{"formula": "a-As17Se83", "xc": "r2SCAN+rVV10", "remark": "a learned potential made the glass", "cv (harmonic, 500 K) [J/(g K)]": 0.313, "cv (harmonic, 600 K) [J/(g K)]": 0.315}
{"formula": "orthorhombic K2Hg3Ge2Se8", "sg": "#41", "xc": "HSE", "calculated bandgap energy [eV]": 1.6}
{"formula": "monoclinic NdTmS3", "sg": "#11", "xc": "r²SCAN", "mean atomic volume [A^3/atom]": 23}
{"formula": "tetragonal cadmium diphosphide", "case": "(101) face", "xc": "r²SCAN", "surface formation energy [J/m^2]": 0.7}
{"formula": "MgO2", "sg": "Immm", "xc": "GGA-PBEsol", "lowest zone-center optical phonon frequency (negative if imaginary) [cm-1]": 214.0}
{"formula": "τ7-Fe2Al3Si3", "case": "(100) face, no spin", "xc": "r²SCAN", "surface formation energy [J/m^2]": 1.6}
{"formula": "rhombohedral InGaAl5P7", "sg": "#160", "xc": "r²SCAN", "electron band mass [mₑ]": 0.34}
{"formula": "In3SnO6", "sg": "Ia-3", "xc": "r2SCAN, for the best-conducting or the mean polarisation", "lowest plasmon energy (best-conducting or mean polarization) [eV]": 1.80}